Simulation summary

[DFT (r2SCAN)] indium disilicate (In₂Si₂O₇) [No. 92]: magnetization M = 0.00 μB per atom
[DFT (r2SCAN)] La2CoRuGe2 [P-4m2]: magnetization M = 0.00 μB per atom